When NbW4Si10 (I4/mmm) is calculated with r2SCAN, the optical absorption per unit volume of a small spherical particle in water between 400 and 700 nm is 4.4 μm²/μm³ and the optical absorption per unit volume of a small spherical particle in water between 700 and 1350 nm is 2.9 μm²/μm³.

In the lab, B4C (R-3m) shows a = 5.6, c = 12.12 Å (rhombohedral boron carbide, hexagonal axes, X-ray diffraction). We ran r2SCAN-L on rhombohedral tetraboron carbide and found that its cell length a is 5.635 angstrom and its c-axis lattice parameter is 12.094 angstrom.

We ran r2SCAN on Au2In (Cmc21) and found that its resistivity × MFP, worst axis is 16.8 ×10⁻¹⁶ Ω m².

We ran r2SCAN on Zr2RhGa2 (P4/mbm) and found that its R at λ = 450 nm is 53 %, its R at λ = 550 nm is 52 %, its R at λ = 633 nm is 48 % and its R at λ = 650 nm is 48 %.

We ran HSE06 on an Ag substitutional on Cu in rhombohedral perovskite LaCuO3 (1 in 8) (remark: doubtful: it includes the strain energy of another functional's geometry) and found that its substitutional energy is 1.95 eV.

When CB electrons in silver aluminum disulfide (R-3m) is calculated with HSE06 with spin–orbit coupling, the Seebeck coefficient α for a doping density of 1e+18/cm³ at 300 K is -499 μV/K, the Seebeck coefficient α for a doping density of 1e+19/cm³ at 300 K is -303 μV/K, the Seebeck coefficient α for a doping density of 1e+20/cm³ at 300 K is -126 μV/K and the Seebeck coefficient α for a doping density of 1e+21/cm³ at 300 K is -35 μV/K.

We ran r2SCAN+rVV10 on MnAs2S4 (C2/m) and found that its elastic constant C44 is 1.5 GPa, its elastic constant C55 is 17.3 GPa, its elastic constant C66 is 34.8 GPa, its elastic constant C15 is -3.6 GPa, its elastic constant C25 is 1.3 GPa and its elastic constant C35 is 1.5 GPa.

We ran HSE06 with spin–orbit coupling on the ZnxMg1−xS (x = 0.625)/AlP interface, coherently strained to (110)-oriented AlP and found that its VBM of Zn0.625Mg0.375S relative to AlP is -1.083 eV, its calculated band gap Eg of Zn0.625Mg0.375S is 3.700 eV and its calculated band gap Eg of AlP is 2.250 eV.

When the (10-10) surface plane of Mg2RuGa (P6_3/mmc) (11.2 Å film) is calculated with PET-OMAD-S (machine-learned potential), the E_surf is 1.54 J/m2.

We ran r2SCAN on RhAgZn2 (P4/mmm) and found that its incompressibility is 153 GPa.

We ran r2SCAN+rVV10 on tetragonal zinc diphosphide and found that its total magnetic moment per atom is 0.00 μ_B/atom.

When Na5PaS5 (C2/m) is calculated with r2SCAN, the constant-volume specific heat capacity at 298 K is 0.506 J g⁻¹ K⁻¹.